Simulation summary

crystal & space group & system & functional & result \\
\hline
Fe10AlB3 & Fm-3m & - & r2SCAN with spin–orbit coupling & Al orbital moment for magnetization along the a axis 0.003 μ_B \\
cubic perovskite barium tin oxide & - & - & r²SCAN & specific heat capacity at 300 K 0.346 J/g·K \\
Sc2BiAsO6 & R3m & - & MS-B86bl & formation energy -2.24 eV per atom \\
BaPt2As2 & P21/m & - & r²SCAN & ε_2 at 0.5 eV excluding the intraband (Drude) term 47; ε_2 at 0.75 eV excluding the intraband (Drude) term 22; ε_2 at 1 eV excluding the intraband (Drude) term 23; ε_2 at 1.25 eV excluding the intraband (Drude) term 24; ε_2 at 1.5 eV excluding the intraband (Drude) term 16; ε_2 at 2 eV excluding the intraband (Drude) term 10 \\
LaYAl2 & Amm2 & - & r²SCAN & occupation n_5d per La atom 2.2; normalized first moment of the occupied La 5d projected density of states about E_F -1.32 eV; occupation n_4f per La atom 0.1; normalized first moment of the occupied La 4f projected density of states about E_F -0.89 eV; occupation n_4d per Y atom 1.8; normalized first moment of the occupied Y 4d projected density of states about E_F -1.27 eV \\
CsLiMgO2 & C2/m & - & GW (G0W0@PBEsol) & computed direct band gap 5.409 eV \\
K2Cu3As4O12 & C2/m & - & r2SCAN+U & maximum integrated spin magnetization within an atomic sphere 0.72 μ_B \\
cubic NaBr(100) with a cubic Mg3NF3(100) overlayer & - & - & r2SCAN+rVV10 with HSE06 band edges & E_v(Mg3NF3) - E_v(NaBr) 0.420 eV; E_c(Mg3NF3) - E_c(NaBr) 0.565 eV \\
Ta4Nb4NiPd3 & I4mm & at 6 GPa & r²SCAN & lowest zone-centre optic mode frequency (negative when imaginary) 61.19 cm⁻¹ \\
HfCrMn & Imma & - & r²SCAN & Hf 5d contribution to N(E_F) in states per eV per Hf atom 0.77; Cr 3d contribution to N(E_F) in states per eV per Cr atom 0.66; Mn 3d contribution to N(E_F) in states per eV per Mn atom 0.62 \\
W5Ag & - & thin film exposing the (010) face, about 14 Å thick ({100} on the underlying cubic axes) & HSE06 & electronic DOS in a window of about ±0.2 eV centered on the Fermi energy 0.678 states/eV per atom \\
hexagonal lanthanum(III) oxide & P-3m1 & F interstitial & r2SCAN, against HSE06's band edges & donor level below the CBM 3.97 eV; E_A − E_V 1.32 eV; depth ΔE of the deepest defect level from the closer of E_c and E_v 1.32 eV \\